## Rh2BaGeAs (I4mm)
HISS+SOC results
volume of the conventional unit cell (10 atoms): 212.1 Å³
volume per atom: 21.21 Å³

## CoCu2SiSe2Te2 (C2)
PET-OMat-S (machine-learned potential) results
remark: not the ground state
volume of the conventional unit cell: 379.2 Å³
number of atoms in the cell: 16